DFT results

* CrB-type YSi in Cmcm, at 300 K: r2SCAN median mean free path of heat-carrying phonons 98 nm, median speed of heat-carrying phonons 3.5 km/s, τ_median of heat-conducting phonons 26 ps
* antifluorite Be2B: PBE+D3 heat of formation 0.1 eV/atom [experiment: formation enthalpy = -16.7 kcal/mol, or -0.241 eV/atom (298 K)]